DFT results

compound	theory	result
cubic perovskite magnesium zirconate	r2SCAN meta-GGA	volume of the conventional unit cell 68.12 Å³; number of formula units Z 1; volume per atom 13.62 Å³
tetragonal perovskite potassium chromium trifluoride	r²SCAN+rVV10	volume of the unit cell (Z = 4) 286.6 Å³